* SnGe3O8 (space group Immm), substitutional antimony on the tin site, growth conditions most conducive to defect formation: r2SCAN with HSE06 band edges (remark: further charges may be stable) formation energy with Fermi level at valence band top (charge +1) -2.90 eV
* Li3P7 (space group P212121), interstitial H, in the growth that favours it most: r2SCAN with HSE06 band edges (remark: further charges may be stable) formation energy with Fermi level at valence band top (charge +1) 0.21 eV, formation energy with Fermi level at valence band top (charge -1) 2.93 eV